DFT results

crystal & symmetry & method & result \\
\hline
Zr2N & I41/amd & PBEsol+SOC & cell volume 192.1 Å³; number of formula units Z 4 \\
hexagonal close-packed lutetium & - & HSE12 & unit-cell volume (2 atoms) 61.84 Å³ \\
orthorhombic CdAgCuSiSe$_{2}$Te$_{2}$ & Aem2 & PET-OMat-S+D3(BJ) (machine-learned potential) & cell volume V 840.2 Å³; number of formula units Z 4 \\
trigonal HfZnN$_{2}$ & P3m1 & r²SCAN+rVV10 & cell volume (Z = 1) 47.80 Å³; volume per atom 11.95 Å³ \\
rhombohedral Sc$_{2}$SnTe$_{4}$ & R3m & vdW-DF-cx & conventional cell volume (hexagonal axes, 21 atoms) 636.5 Å³ \\
monoclinic V$_{3}$Bi$_{2}$K$_{3}$O$_{12}$ & C2/c & r2SCAN & unit cell volume (Z = 4) 1264 Å³ \\
orthorhombic HgCdTe$_{2}$ & Pmc2$_{1}$ & r2SCAN & unit-cell volume 283.6 Å³; number of formula units Z 2; volume per atom 35.45 Å³ \\
tetragonal TaCu$_{2}$LaRa$_{2}$O$_{8}$ & P4/mmm & r²SCAN+U & unit cell volume 197.4 Å³; number of atoms in the cell 14 \\